Calculated properties

Q: What does DFT (r2SCAN) give for HfTi2Ni2Pd2As4 (No. 6) (remark: metallic, and in good metals electrons carry most of the heat)?
A: The K/G is 2.35, the speed of longitudinal sound waves is 5.16 km s⁻¹, the transverse sound velocity is 2.69 km s⁻¹, the vm is 3.00 km s⁻¹, the characteristic Debye temperature Θ is 355 K and the minimum lattice thermal conductivity κ_min is 0.92 W m-1 K-1.